First-principles data

formula  space group  theory  result
rhombohedral ZnPtF6 (01-12)/monoclinic ZrS3 (001) junction  -  r2SCAN+rVV10 with HSE06 band edges  valence-band offset (ZnPtF6 minus ZrS3) -3.34 eV; conduction-band offset (ZnPtF6 minus ZrS3) -1.04 eV
Pb2YSbO6  C2/c  r2SCAN  vibrational contribution to the free energy at 50 K 53 meV atom⁻¹; vibrational contribution to the free energy at 100 K 49 meV atom⁻¹; vibrational contribution to the free energy at 200 K 35 meV atom⁻¹; vibrational contribution to the free energy at 298 K 11 meV atom⁻¹; vibrational contribution to the free energy at 600 K -98 meV atom⁻¹; vibrational contribution to the free energy at 1000 K -301 meV atom⁻¹